{"compound": "monoclinic ZnAu₆Zr₂", "space_group": "C2/m, no. 12", "method": "DFT-r2SCAN", "energy above the hull (EAH) [meV atom⁻¹]": 33, "atomisation energy per atom [eV/atom]": 4.18, "DOS at E_F [per eV per atom]": 0.35, "band-structure Sommerfeld coefficient γ_band [mJ/(mol K²)]": 7.38, "D_calc [g/cc]": 14.52, "ΔH_f (incl. SOC) [eV/atom]": -0.498}